Calculated properties

1. shandite Co3Sn2S2: HSE06, corrected for spin-orbit coupling ΔHf -0.29 eV per atom
2. C40 CrSi2 in P6222, (10-11) surface, no spin: GGA-PBEsol (remark: may be polar) surface energy 2.46 J/m2
3. Zr2CrPd in P4/mmm: r²SCAN closest Zr–Cr contact distance 2.84 angstrom, closest Zr–Pd contact distance 2.90 angstrom
4. Co2CuGe2 in Pmma: r²SCAN principal EFG component Vzz at the Cu site 4.85 ×10²¹ V/m², electric field gradient asymmetry η at the copper nucleus 0.12, absolute value of eQV_zz/h at the copper nucleus 25.8 MHz, highest-frequency Cu NQR line 12.9 MHz
5. Rb2H2Te in C2/c, +0.8% biaxial strain in the (100) plane: mBEEF atomic volume 32.1 Å³/atom
6. Li5NCl2 in R-3m, at 300 K: r²SCAN median MFP of heat-carrying phonons 4.0 nm, median vg (heat carriers) 3.1 km/s, κ-weighted median phonon relaxation time 1.5 ps
7. FrPtTl in C2/m: r²SCAN average QTAIM atomic volume of Fr 41.5 Å^3, average QTAIM atomic volume of Pt 30.0 Å^3, average QTAIM atomic volume of Tl 32.3 Å^3
8. SnTiO3 in R-3m, on the lattice of ZnTiO3: r²SCAN mean NN distance 1.918 angstrom, average nearest-neighbor distance at the 6-coordinate Sn site 2.404 angstrom
9. BaAgScSe2S in Cmcm, holes: HSE06 + SOC Seebeck coefficient at 300 K and a carrier concentration of 1e+18 cm⁻³ 424 uV/K, Seebeck coefficient at 300 K and a carrier concentration of 1e+19 cm⁻³ 234 uV/K, Seebeck coefficient at 300 K and a carrier concentration of 1e+20 cm⁻³ 99 uV/K, Seebeck coefficient at 300 K and a carrier concentration of 1e+21 cm⁻³ 36 uV/K
10. Cd3ZnSe3Te in Pm: r²SCAN ΔHf -0.72 eV per atom
11. FrRbAt2O6 in Pm: r²SCAN principal EFG component Vzz at the Fr site 5.58 ×10²¹ V/m², electric field gradient asymmetry η at the francium nucleus 0.03, principal EFG component Vzz at the Rb site -1.04 ×10²¹ V/m², electric field gradient asymmetry η at the rubidium nucleus 0.95, absolute value of eQV_zz/h at the rubidium nucleus 3.35 MHz, highest-frequency Rb NQR line 1.91 MHz
12. CuCrZrS4 in P2/m: r²SCAN computed minimum direct energy gap 0.25 eV